DFT results

We ran r²SCAN+U on CrRhSnO$_6$ (P4$_2$nm) and found that its states at the Fermi level is 0.056 per eV per atom.
When Sc$_2$RhPd (Fm$\bar{3}$m) is calculated with r2SCAN, the permittivity at 633 nm (ε1) is -4.5 and the permittivity at 633 nm (ε2) is 9.1.